Compound  Symmetry  Case  Theory  Remark  E − E(R-3m) [meV atom⁻¹]
AgBiTe2  R-3m  started as P-3m1  MS0  doubtful  -5.70